DFT results

Q: What does HSE06 give for Zn8Te7S (F-43m, #216)?
A: The theoretical energy gap is 1.62 eV.

Q: What does rev-vdW-DF2 give for VSrI4 (P2/m, #10)?
A: The theoretical energy gap is 0.97 eV.